Calculated properties

Ni3Te2 (space group P21/m, #11); r2SCAN; ΔE_hull 13 meV/atom; cohesive energy per atom 3.85 eV/atom; density of states at the Fermi level 0.74 per eV per atom; bare Sommerfeld coefficient 8.70 mJ/(mol K²); volumetric mass density 8.27 g/cm^3; SOC-corrected formation energy -0.139 eV/atom
brownmillerite Ca2GaMnO5 (space group Pnma, #62); r2SCAN+U; ΔE_hull 0.0 meV/atom; density of states at the Fermi level 0.06 per eV per atom; bare Sommerfeld coefficient 1.17 mJ/(mol K²); volumetric mass density 4.28 g/cm^3
H2O2Zn (space group P212121, #19); r2SCAN; S_vib at 50 K 7.0 J/(mol K); S_vib at 100 K 22.0 J/(mol K); S_vib at 200 K 50.5 J/(mol K); S_vib at 298 K 74.5 J/(mol K); S_vib at 600 K 131.5 J/(mol K); S_vib at 1000 K 182.0 J/(mol K); vs measured: standard entropy = 81.2 J/(mol K) (single crystal, 298 K)
Cu2Se2SiTe2Zn (space group C2, #5); r2SCAN; isochoric heat capacity CV at T = 50 K 72.0 J/(mol K); isochoric heat capacity CV at T = 100 K 133.6 J/(mol K); isochoric heat capacity CV at T = 200 K 175.2 J/(mol K); isochoric heat capacity CV at T = 298 K 188.0 J/(mol K); isochoric heat capacity CV at T = 600 K 196.8 J/(mol K); isochoric heat capacity CV at T = 1000 K 198.4 J/(mol K)
InLaS3 (space group P21/m, #11); r2SCAN+rVV10; isochoric heat capacity CV at T = 50 K 38.5 J/(mol K); isochoric heat capacity CV at T = 100 K 76.5 J/(mol K); isochoric heat capacity CV at T = 200 K 106.5 J/(mol K); isochoric heat capacity CV at T = 298 K 116.0 J/(mol K); isochoric heat capacity CV at T = 600 K 122.5 J/(mol K); isochoric heat capacity CV at T = 1000 K 124.0 J/(mol K)
Ti4Al5 (space group I4/mmm); r2SCAN; ΔE_hull 64 meV/atom; cohesive energy per atom 4.47 eV/atom; density of states at the Fermi level 0.73 per eV per atom; bare Sommerfeld coefficient 15.48 mJ/(mol K²); volumetric mass density 3.75 g/cm^3
CaCuGa2Pd (space group I-4m2, #119); PBEsol+DMFT; electronic specific heat coefficient Cel/T 5.085 mJ/(mol K²)
AuGaNp (space group P63/mmc, #194); r2SCAN; ΔE_hull 25 meV/atom; cohesive energy per atom 4.15 eV/atom; density of states at the Fermi level 0.72 per eV per atom; bare Sommerfeld coefficient 5.13 mJ/(mol K²); volumetric mass density 12.79 g/cm^3; SOC-corrected formation energy -0.590 eV/atom
A15 Mo3Sn; PBEsol; average linear thermal expansion coefficient at 300 K 6.457 ppm/°C; Grüneisen parameter at 300 K 1.883; isobaric heat capacity Cp at T = 300 K 95.84 J/(mol K); standard entropy at 298.15 K 121.76 J/(mol K)
BrInO (space group Pmmn, #59); r2SCAN+rVV10; isochoric heat capacity CV at T = 50 K 21.3 J/(mol K); isochoric heat capacity CV at T = 100 K 39.6 J/(mol K); isochoric heat capacity CV at T = 200 K 57.6 J/(mol K); isochoric heat capacity CV at T = 298 K 65.4 J/(mol K); isochoric heat capacity CV at T = 600 K 72.0 J/(mol K); isochoric heat capacity CV at T = 1000 K 73.8 J/(mol K)
Pd6SnTe (space group P4/mmm, #123); r2SCAN; ΔE_hull 65 meV/atom; cohesive energy per atom 4.09 eV/atom; density of states at the Fermi level 0.62 per eV per atom; bare Sommerfeld coefficient 11.68 mJ/(mol K²); volumetric mass density 11.18 g/cm^3; SOC-corrected formation energy -0.315 eV/atom
TiIr3 (space group R-3m); PET-OMAD-S (machine-learned potential); average linear thermal expansion coefficient at 300 K 7.900 ppm/°C; Grüneisen parameter at 300 K 2.509; isobaric heat capacity Cp at T = 300 K 96.20 J/(mol K); standard entropy at 298.15 K 132.08 J/(mol K)
FeSi2Zr2(010) surface (space group C2/m, #12), 3.9 Å thick; PBEsol+DMFT; electronic specific heat coefficient Cel/T 12.540 mJ/(mol K²)
CoIr7 (space group Fm-3m, #225); PBEsol+DMFT; electronic specific heat coefficient Cel/T 35.632 mJ/(mol K²)
δ-Ho2O7Si2 (space group Pnma, #62); r2SCAN; isochoric heat capacity CV at T = 50 K 30 J/(mol K); isochoric heat capacity CV at T = 100 K 79 J/(mol K); isochoric heat capacity CV at T = 200 K 147 J/(mol K); isochoric heat capacity CV at T = 298 K 188 J/(mol K); isochoric heat capacity CV at T = 600 K 242 J/(mol K); isochoric heat capacity CV at T = 1000 K 262 J/(mol K)
IrPtW2 (space group P4/mmm, #123); PET-OMAD-S (machine-learned potential); frequency of the lowest Γ-point optical mode (negative values denote imaginary frequencies) 88.05 cm^-1; average linear thermal expansion coefficient at 300 K 5.862 ppm/°C; linear thermal expansivity normal to the c-axis at 300 K 5.676 ppm/°C; CTE ∥ c at 300 K 6.234 ppm/°C; Grüneisen parameter at 300 K 2.143; isobaric heat capacity Cp at T = 300 K 97.12 J/(mol K)
Cu2EuSb2 (space group P4/nmm, #129); r2SCAN; ΔE_hull 18 meV/atom; cohesive energy per atom 3.53 eV/atom; density of states at the Fermi level 0.41 per eV per atom; bare Sommerfeld coefficient 4.80 mJ/(mol K²); volumetric mass density 7.95 g/cm^3; SOC-corrected formation energy -0.512 eV/atom
AgCl6CuRb2 (space group I4/mmm, #139); r2SCAN+U+rVV10; ΔE_hull 9 meV/atom; density of states at the Fermi level 0.17 per eV per atom; bare Sommerfeld coefficient 3.9 mJ/(mol K²); volumetric mass density 3.75 g/cm^3
LaO3Y (space group P21/m, #11); r2SCAN; S_vib at 50 K 8.5 J/(mol K); S_vib at 100 K 31.0 J/(mol K); S_vib at 200 K 77.5 J/(mol K); S_vib at 298 K 115.5 J/(mol K); S_vib at 600 K 194.0 J/(mol K); S_vib at 1000 K 255.5 J/(mol K)
NiAgCu2In2 (space group P3m1); PBEsol+DMFT; electronic specific heat coefficient Cel/T 4.710 mJ/(mol K²)
YSc2B6 (space group P6/mmm); r2SCAN; ΔE_hull 31 meV/atom; cohesive energy per atom 6.26 eV/atom; density of states at the Fermi level 0.29 per eV per atom; bare Sommerfeld coefficient 6.21 mJ/(mol K²); volumetric mass density 4.17 g/cm^3
LaPdAl (space group Pnma); PBEsol+DMFT; electronic specific heat coefficient Cel/T 2.598 mJ/(mol K²)
Cu4MnSc (space group F-43m, #216); r2SCAN; ΔE_hull 19 meV/atom; cohesive energy per atom 3.98 eV/atom; density of states at the Fermi level 0.57 per eV per atom; bare Sommerfeld coefficient 8.04 mJ/(mol K²); volumetric mass density 7.09 g/cm^3
AuIn2 (space group Fm-3m, #225); PBEsol + spin-orbit coupling; superconducting gap Δ 0.018 meV; London penetration length 33 nm; SC coherence length (ξ) 9600 nm; phonon-enhanced Sommerfeld coefficient 3.5 mJ/(K² mol of formula units); D(EF) including both spins 0.35 per eV per atom; ħΩ_p 7.1 eV; vs measured: Sommerfeld coefficient = 3.15 mJ/(mol K²)
Sr2ZnAl3 (space group Cm); r2SCAN; ΔE_hull 13 meV/atom; cohesive energy per atom 2.93 eV/atom; density of states at the Fermi level 0.37 per eV per atom; bare Sommerfeld coefficient 5.28 mJ/(mol K²); volumetric mass density 3.61 g/cm^3
La2SnZn3 (space group Fmmm, #69); r2SCAN; ΔE_hull 30 meV/atom; cohesive energy per atom 3.15 eV/atom; density of states at the Fermi level 0.55 per eV per atom; bare Sommerfeld coefficient 7.74 mJ/(mol K²); volumetric mass density 6.65 g/cm^3; SOC-corrected formation energy -0.559 eV/atom
HfNbS6Sn (space group P-31c, #163); PBEsol+DMFT; electronic specific heat coefficient Cel/T 4.995 mJ/(mol K²)
CuIn3Se5 (space group P21, #4); r2SCAN+rVV10, harmonic; edge wavenumber ratio ν_high/ν_low for the first gap in the r2SCAN lattice vibration spectrum (1 in the absence of a gap) 1.17; ZPVE (r²SCAN) 24.8 meV/atom; phonon entropy at 298 K calculated with r2SCAN 365.4 J/(mol K); vs measured: CuIn3Se5 (phase not stated): standard entropy = 373 J/(mol K) (298 K, EMF)
Li2Fe(SO4)2 (space group P21/c); r2SCAN+U; isochoric heat capacity CV at T = 50 K 32 J/(mol K); isochoric heat capacity CV at T = 100 K 88 J/(mol K); isochoric heat capacity CV at T = 200 K 164 J/(mol K); isochoric heat capacity CV at T = 298 K 211 J/(mol K); isochoric heat capacity CV at T = 600 K 278 J/(mol K); isochoric heat capacity CV at T = 1000 K 306 J/(mol K)
AsK3 (space group P63/mmc, #194); PBEsol; frequency of the lowest Γ-point optical mode (negative values denote imaginary frequencies) 47.40 cm^-1; average linear thermal expansion coefficient at 300 K 35.08 ppm/°C; linear thermal expansivity normal to the c-axis at 300 K 36.68 ppm/°C; CTE ∥ c at 300 K 31.89 ppm/°C; Grüneisen parameter at 300 K 1.343; isobaric heat capacity Cp at T = 300 K 102.12 J/(mol K)
AlNb6Ru (space group Pm-3, #200); r2SCAN; ΔE_hull 0.0 meV/atom; cohesive energy per atom 6.33 eV/atom; density of states at the Fermi level 0.71 per eV per atom; bare Sommerfeld coefficient 13.28 mJ/(mol K²); volumetric mass density 8.30 g/cm^3
Ca4Pd3Zn (space group Pmm2, #25); r2SCAN; ΔE_hull 42 meV/atom; cohesive energy per atom 3.36 eV/atom; density of states at the Fermi level 0.48 per eV per atom; bare Sommerfeld coefficient 8.96 mJ/(mol K²); volumetric mass density 4.70 g/cm^3